First-principles data

PBEsol+SOC predicts that UAsS in I4/mmm (remark: doubtful) has a mean density of states in a window of roughly ±0.2 eV centred on E$_F$ of 1.300 states/eV per atom, a largest single-site spin moment (m$_{max}$) of 1.445 μ_B and a maximum on-site orbital magnetic moment (absolute value) of 1.845 μ_B. In experiments on UAsS (ZrSiS type, P4/nmm), the ordered moment is 1.2 μB (for U). HSE06 predicts that Zr$_3$Hf$_2$AlC$_2$ in P3m1 has a mean density of states in a window of roughly ±0.2 eV centred on E$_F$ of 0.301 states/eV per atom. PBEsol gives rutile RuO$_2$ (-1% isotropic strain within the (001) plane) a mean density of states in a window of roughly ±0.2 eV centred on E$_F$ of 0.568 states/eV per atom, a strain energy per atom of 3.074 meV/atom and a mean in-plane stress σ$_∥$ (positive = tensile) of -4.453 GPa. GAM gives the (010) surface of Sr2Pt2In in C2/c (5.9 Å film) a mean density of states in a window of roughly ±0.2 eV centred on E$_F$ of 0.587 states/eV per atom. r2SCAN predicts that Ba$_2$Bi$_3$ in Immm (-1% isotropic strain within the (001) plane) has a mean density of states in a window of roughly ±0.2 eV centred on E$_F$ of 0.410 states/eV per atom, a strain energy per atom of 2.042 meV/atom and a mean in-plane stress σ$_∥$ (positive = tensile) of -0.868 GPa. r2SCAN predicts that LuTaN$_2$ in P6$_3$/mmc has a mean density of states in a window of roughly ±0.2 eV centred on E$_F$ of 0.012 states/eV per atom, a G$_{VRH}$ of 192.0 GPa, an isotropic Young's modulus in the Voigt–Reuss–Hill (VRH) scheme of 466.7 GPa, an elastic stiffness coefficient c$_{11}$ of 521.7 GPa, an elastic stiffness coefficient c$_{12}$ of 151.3 GPa and an elastic stiffness coefficient c$_{13}$ of 141.1 GPa. r2SCAN gives the (10$\bar{1}$1) facet of Nb$_6$Cr$_7$ in R$\bar{3}$m (thickness t = 4.2 Å) a mean density of states in a window of roughly ±0.2 eV centred on E$_F$ of 1.239 states/eV per atom. AM05 predicts that ScHfAu$_4$ in C2/m has a mean density of states in a window of roughly ±0.2 eV centred on E$_F$ of 0.227 states/eV per atom. PBEsol gives TiVGe in I4/mmm ([100]–[001] shear strain: +4.5%) a mean density of states in a window of roughly ±0.2 eV centred on E$_F$ of 0.588 states/eV per atom, a strain energy per atom of 7.748 meV/atom and a shearing stress of 3.742 GPa. r2SCAN predicts that Ta$_2$WB$_6$ in R$\bar{3}$m has a mean density of states in a window of roughly ±0.2 eV centred on E$_F$ of 0.361 states/eV per atom. PBEsol gives Ta4Mo3Ir in Pmmm (+2.4% biaxial strain in the (001) plane) a mean density of states in a window of roughly ±0.2 eV centred on E$_F$ of 0.567 states/eV per atom, a strain energy per atom of 21.09 meV/atom and a mean in-plane stress σ$_∥$ (positive = tensile) of 8.349 GPa. r2SCAN+SOC predicts that CuAl$_2$ in Cmcm (constrained to the RhAl$_2$ lattice) has a mean density of states in a window of roughly ±0.2 eV centred on E$_F$ of 0.358 states/eV per atom. BEEF-vdW gives Co4Pd3Ni3 in P3m1 (+2% uniaxial strain along [11-20], other dimensions held) a mean density of states in a window of roughly ±0.2 eV centred on E$_F$ of 1.179 states/eV per atom, a spin polarization near E$_F$ of -72.18 % and a largest single-site spin moment (m$_{max}$) of 1.864 μ_B. HSE06 predicts that Fe$_5$Ir$_4$ in I4/mmm ([110]–[001] shear strain: +2.4%) (remark: not the ground state) has a mean density of states in a window of roughly ±0.2 eV centred on E$_F$ of 0.422 states/eV per atom, a spin polarization near E$_F$ of 7.61 % and a largest single-site spin moment (m$_{max}$) of 3.253 μ_B. SOGGA11 predicts that V2Co3Ni in C2 has a mean density of states in a window of roughly ±0.2 eV centred on E$_F$ of 1.515 states/eV per atom, a spin polarization near E$_F$ of -31.73 % and a largest single-site spin moment (m$_{max}$) of 0.883 μ_B. r2SCAN predicts that Sr$_2$Zn$_2$In$_2$GaSn$_3$ in C2 has a mean density of states in a window of roughly ±0.2 eV centred on E$_F$ of 0.263 states/eV per atom. LDA gives the (11-20) surface of Ag6InAl in R-3 (3.8 Å film) a mean density of states in a window of roughly ±0.2 eV centred on E$_F$ of 0.454 states/eV per atom. HSE12s+SOC predicts that Ta$_6$FeP$_2$ in P$\bar{6}$2m ([1$\bar{1}$00]–[11$\bar{2}$0] shear strain: +3.38%) has a mean density of states in a window of roughly ±0.2 eV centred on E$_F$ of 0.543 states/eV per atom, a strain energy per atom of 5.877 meV/atom and a shearing stress of 3.744 GPa. WC predicts that Nb$_2$CoAl$_3$ in R$\bar{3}$m has a mean density of states in a window of roughly ±0.2 eV centred on E$_F$ of 0.818 states/eV per atom. LDA predicts that V2CrMn in P4/mmm has a mean density of states in a window of roughly ±0.2 eV centred on E$_F$ of 0.592 states/eV per atom, a ⟨v$_F$⟩ of 4.569 10⁵ m/s, a G$_{VRH}$ of 112.4 GPa, an isotropic Young's modulus in the Voigt–Reuss–Hill (VRH) scheme of 296.5 GPa, an elastic stiffness coefficient c$_{11}$ of 413.5 GPa and an elastic stiffness coefficient c$_{12}$ of 256.2 GPa. r2SCAN+rVV10 predicts that AgTi$_4$ in I4/mmm ([100]–[001] shear strain: +3%) has a mean density of states in a window of roughly ±0.2 eV centred on E$_F$ of 1.192 states/eV per atom, a strain energy per atom of 3.407 meV/atom and a shearing stress of 2.202 GPa. PBEsol gives K$_2$NaAuF$_6$ in Fm$\bar{3}$m (remark: doubtful: a missing or small moment may come from starting with too little spin, or none) a mean density of states in a window of roughly ±0.2 eV centred on E$_F$ of 0.896 states/eV per atom. r2SCAN predicts that Si$_5$C in I$\bar{4}$m2 has a mean density of states in a window of roughly ±0.2 eV centred on E$_F$ of 0.032 states/eV per atom. PBEsol gives ordered Hf$_{0.5}$Zr$_{0.5}$Sb$_{0.5}$P$_{0.5}$ in P$\bar{6}$m2 a mean density of states in a window of roughly ±0.2 eV centred on E$_F$ of 0.221 states/eV per atom, a G$_{VRH}$ of 73.87 GPa, an isotropic Young's modulus in the Voigt–Reuss–Hill (VRH) scheme of 185.9 GPa, an elastic stiffness coefficient c$_{11}$ of 189.6 GPa, an elastic stiffness coefficient c$_{12}$ of 83.31 GPa and an elastic stiffness coefficient c$_{13}$ of 100.3 GPa.